{"compound": "PtNiO3", "space_group": "R-3, no. 148", "system": "substitutional chlorine on the oxygen site (Cl_O), 1 in 24", "method": "r²SCAN+rVV10", "remark": "not the ground state", "total spin moment ms of the cell [μB]": 15, "maximum site-projected spin moment [μB]": 1.637}
{"compound": "ordered W0.2Mo0.8S1.6Se0.4", "space_group": "Cm, no. 8", "system": "substitutional rhenium on the molybdenum site (Re_Mo) (site 3 of 4), 1 in 12", "method": "GAM", "remark": "doubtful", "total spin moment ms of the cell [μB]": 0.423, "maximum site-projected spin moment [μB]": 0.160}
{"compound": "wurtz-stannite CdCu2SiS4", "system": "substitutional niobium on the cadmium site (Nb_Cd), 1 in 4", "method": "DFT-LDA", "total spin moment ms of the cell [μB]": 1.001, "maximum site-projected spin moment [μB]": 0.735}
{"compound": "Rb2KNbO4", "space_group": "I-42m", "system": "neutral H interstitial, 32-atom cell", "method": "r²SCAN+D3(BJ)", "remark": "doubtful", "total spin moment ms of the cell [μB]": 0.185, "maximum site-projected spin moment [μB]": 0.006}